Computed values

According to r2SCAN, Ca2Rh3Si5 (C2/c, no. 15) has a unit cell volume (Z = 4) of 657.2 Å³. According to r2SCAN, CuRhTa (I4mm, no. 107) has a unit cell volume of 87.73 Å³ and a number of atoms in the cell of 6. According to r2SCAN+U, CuO4S (Pnma, no. 62) has a unit cell volume (24 atoms) of 271.7 Å³. According to r2SCAN, IrRu4V5 (P4/mmm, no. 123) has a unit cell volume of 135.7 Å³ and a number of formula units Z of 1. At the PBEsol level, CuLaOTe (P4/nmm, no. 129) shows a unit cell volume (8 atoms) of 157.0 Å³ and a volume per atom of 19.63 Å³. According to rev-vdW-DF2, GeTe (Cmcm, no. 63) has a unit cell volume of 222.2 Å³ and a number of formula units Z of 4. At the HSEsol level, Ba3Ge7S17 (P1, no. 1) shows a unit cell volume of 664.7 Å³ and a number of atoms in the cell of 27. At the r2SCAN level, Al5Ti (Cmmm, no. 65) shows a unit cell volume of 189.4 Å³ and a number of atoms in the cell of 12. At the r2SCAN+rVV10 level, C10H12N6O2 (P2_1/c, no. 14) shows a unit cell volume of 531.6 Å³ and a number of atoms in the cell of 60. According to r2SCAN, As2AuU (P4/nmm, no. 129) has a unit cell volume of 163.8 Å³ and a number of formula units Z of 2. According to r2SCAN+U+rVV10, Br2CoF2Rb2 (C2/m, no. 12) has a unit cell volume of 338.1 Å³ and a number of formula units Z of 2. According to RPBE, Ge (P43212) has a unit cell volume (12 atoms) of 267.2 Å³. At the r2SCAN level, CaCu4Mg8 (I4/mmm, no. 139) shows a unit cell volume of 487.8 Å³ and a number of formula units Z of 2. According to vdW-DF3-opt2, YScCu2 (Fm-3m) has a unit cell volume of 295.7 Å³ and a number of atoms in the cell of 16. According to PBEsol, YNbO4 (F-43m) has a unit cell volume (Z = 4) of 762.8 Å³. At the SevenNet-l3i5 (machine-learned potential) level, BaHf2O6Sr (Fm-3m, no. 225) shows a unit cell volume of 581.1 Å³ and a number of formula units Z of 4. At the SevenNet-l3i5+D3(BJ) (machine-learned potential) level, GeLi8O6 (R-3, no. 148) shows a unit cell volume (hexagonal axes, 45 atoms) of 358.0 Å³. At the r2SCAN+rVV10 level, In3S3Tl (Pnnm, no. 58) shows a unit cell volume of 717.9 Å³, a number of atoms in the cell of 28 and a volume per atom of 25.64 Å³. According to r2SCAN, NaCl-type HLi has a unit cell volume (Z = 4) of 64.24 Å³. At the r2SCAN+rVV10 level, GeSe3Zn (I-42d, no. 122) shows a unit cell volume (40 atoms) of 971.2 Å³ and a volume per atom of 24.28 Å³. According to PBE, GeO6Ti2 (C222, no. 21) has a unit cell volume of 346.2 Å³, a number of formula units Z of 2 and a volume per atom of 19.24 Å³. According to PET-MAD-S 1.6 (machine-learned potential), Cs4InNbBr12 (R-3m) has a unit cell volume (hexagonal axes) of 1938 Å³ and a number of atoms in the cell of 54. According to r2SCAN, GeRhSc (P-62m, no. 189) has a unit cell volume (9 atoms) of 147.6 Å³. According to PBEsol, ScBa2Cu3O7 (Pmmm) has a unit cell volume (13 atoms) of 162.3 Å³.